DFT results

r2SCAN meta-GGA gives Ca2PdAu3Zn4 in P-4m2 a volume of 19.3 Å³ per atom.
r2SCAN meta-GGA predicts that Cd3Be2Se4Te in Imm2 has a volume of 24.5 Å³ per atom.
GGA-PBEsol predicts that Ag3Rh3Ir6Al4 intermetallic in Cm has a volume of 14.4 Å³ per atom.
rev-vdW-DF2 predicts that scacchite (manganese(II) chloride) has a volume of 22.5 Å³ per atom.
r2SCAN meta-GGA gives Mn2Ni intermetallic in Pnma a volume of 12.9 Å³ per atom.
vdW-DF3-opt2 gives spinel cadmium ferrite a volume of 11.8 Å³ per atom.
r2SCAN meta-GGA gives titanium bismuth antimonide (Ti4BiSb) in I4mm a volume of 19.9 Å³ per atom.
r2SCAN meta-GGA gives hafnium aluminum nitride (Hf6Al2N) in Fm-3m a volume of 18.5 Å³ per atom.